First-principles data

rev-vdW-DF2 gives ordered Sr₀.₅Ca₀.₅BiO₃ (#146) a unit cell volume (hexagonal axes, 30 atoms) of 476.4 Å³.

r²SCAN+rVV10 gives K₅Pb₃As₃ (#62) a unit cell volume of 1533 Å³ and a number of formula units Z of 4.

rev-vdW-DF2 gives antimony (#74) a unit cell volume of 124.1 Å³ and a number of atoms in the cell of 4.

DFT-PBEsol predicts that wurtzite gallium antimonide (#186) has a unit cell volume of 114.0 Å³ and a number of atoms in the cell of 4.

DFT-r2SCAN gives Mn₃Pd (#47) a unit cell volume (4 atoms) of 58.96 Å³.

MACE-MPA-0 (machine-learned potential) predicts that Ag₂ZnO₂ (#14) has a unit cell volume (20 atoms) of 301.1 Å³.

DFT-PBEsol predicts that AuSbSe (#12) has a unit cell volume of 298.9 Å³, a number of atoms in the cell of 12 and a volume per atom of 24.91 Å³.

AM05 gives vanadium disilicide (#70) a unit cell volume of 297.8 Å³, a number of atoms in the cell of 24 and a volume per atom of 12.41 Å³.

GFN1-xTB (tight binding) predicts that WZrS₃Se (#156) (remark: doubtful: it relaxed to a cell whose proportions differ from the given one's by over 8%) has a unit cell volume (6 atoms) of 116.5 Å³.

DFT-PBEsol gives Cu₂InBi₂ (#11) a unit cell volume of 223.0 Å³ and a number of atoms in the cell of 10.

r²SCAN+rVV10 gives RbTl2Sn2I7 (Imm2) a unit cell volume (Z = 2) of 1085 Å³.

PBE+D3(BJ) gives CdSnO₂ (#74) a unit cell volume (Z = 4) of 272.7 Å³ and a volume per atom of 17.04 Å³.

GAM gives magnesium orthotitanate (#74) a unit cell volume (56 atoms) of 619.2 Å³.

DFT-HSE06 predicts that NaPbIrH6 (F-43m) has a unit cell volume of 411.3 Å³ and a number of formula units Z of 4.

DFT-r2SCAN predicts that CaHf4N5 (I4/m) has a unit cell volume of 238.8 Å³ and a number of atoms in the cell of 20.

rVV10 predicts that Ge2Te3 (R-3m) has a unit cell volume (hexagonal axes) of 433.5 Å³ and a number of formula units Z of 3.

MACE-MPA-0+D3(BJ) (machine-learned potential) gives yttrium(III) chloride (#12) a unit cell volume of 487.0 Å³ and a number of atoms in the cell of 16.

DFT-r2SCAN gives Fe₂AsN (#123) a unit cell volume of 51.88 Å³, a number of formula units Z of 1 and a volume per atom of 12.97 Å³.

DFT-r2SCAN predicts that NaGaGeO₄ (#146) has a unit cell volume (hexagonal axes, Z = 18) of 1782 Å³.

r²SCAN+rVV10 gives InSbSe₃ (#62) a unit cell volume of 542.0 Å³ and a number of atoms in the cell of 20.

DFT-PBEsol gives Ni₄Au₂CuAg₂ (#12) a unit cell volume of 240.4 Å³, a number of atoms in the cell of 18 and a volume per atom of 13.36 Å³.

r²SCAN+rVV10 gives Tc₃Te₄Cl (#2) a unit cell volume (Z = 2) of 399.5 Å³.

r²SCAN+rVV10 predicts that CaGa₂P₂ (#194) has a unit cell volume (Z = 2) of 207.2 Å³ and a volume per atom of 20.72 Å³.

RPBE gives monoclinic dicopper tin trisulfide a unit cell volume (24 atoms) of 513.8 Å³ and a volume per atom of 21.41 Å³.

DFT-PBE gives PtNiSi2 (Pmc21) a unit cell volume of 110.2 Å³, a number of formula units Z of 2 and a volume per atom of 13.77 Å³.

rev-vdW-DF2 predicts that Y₂Sb₂B₃N₃Te₆ (#143) has a unit cell volume of 401.6 Å³, a number of formula units Z of 1 and a volume per atom of 25.10 Å³.

HISS predicts that HfTiSi (#129) has a unit cell volume (Z = 2) of 102.3 Å³.

MACE-MPA-0 (machine-learned potential) predicts that ordered Zn₂Sn₀.₂₅Ge₀.₇₅O₄ (#8) has a unit cell volume of 634.4 Å³ and a number of atoms in the cell of 56.

PET-MAD-S 1.6 (machine-learned potential) predicts that Rb2SnI6 (Fm-3m) has a unit cell volume (36 atoms) of 1561 Å³.

DFT-r2SCAN gives CaPa₂CO₄ (#166) a unit cell volume (hexagonal axes) of 346.1 Å³ and a number of formula units Z of 3.

r²SCAN+rVV10 gives Rh₅GaP (#123) a unit cell volume of 96.63 Å³ and a number of atoms in the cell of 7.

r²SCANh gives La₇Ti₈RuSb₈O₄₈ (#5) a unit cell volume (144 atoms) of 1895 Å³ and a volume per atom of 13.16 Å³.